In2UO6 (indium uranium oxide) (P321, #150) by r²SCAN -> net magnetization 0.0 μB/atom
Fr4NpO5 (I4) by r²SCAN+rVV10 -> net magnetization 0.0 μB/atom
BaMg2Sn (I4/mmm) by r²SCAN -> net magnetization 0.0 μB/atom
Eu2Mn5Al12 (R-3m) by r²SCAN -> net magnetization 1.1 μB/atom